According to DFT-HSE06, LuAuTe2 [R-3m] has a cell volume V (hexagonal axes) of 433.8 Å³ and a number of formula units Z of 3.
According to DFT-PBEsol, CdSnN2 [I-42d] has a cell volume V (16 atoms) of 248.2 Å³.
According to DFT-PBEsol, NaAlSnTe$_{4}$ (sodium aluminum tin telluride) [I$\bar{4}$, tetragonal] has a cell volume V (14 atoms) of 500.5 Å³.
According to OFR2, intermetallic Zr$_{2}$Ga [I4/mcm, tetragonal] has a cell volume V (12 atoms) of 240.7 Å³.